Computed values

formula; space group; system; functional; result
Cr5O12; Pbcn; -; r2SCAN+U; "effective mass of electrons along the crystallographic c axis 4.5 m₀; effective mass of electrons along the crystallographic b axis 14 m₀"
Fe13Cu2Si4; Cmmm; -; r2SCAN; "largest site-resolved magnetic moment 2.80 Bohr magnetons; magnetization 1.64 T; Fermi-level spin polarization magnitude 40 %; FM stabilisation energy against the most favourable competing order 26 meV per magnetic atom"
Co2NbIn; P4/mmm; -; r2SCAN; "volume-normalised absorption cross-section of a small spherical particle in water over 400–700 nm 8.6 μm²/μm³; volume-normalised absorption cross-section of a small spherical particle in water over 700–1350 nm 3.5 μm²/μm³"
Rb3TcO4; I-42m; +1% [100] uniaxial strain; r2SCAN; "strain energy 0.298 meV/atom; uniaxial stress σ (positive in tension) 0.496 GPa"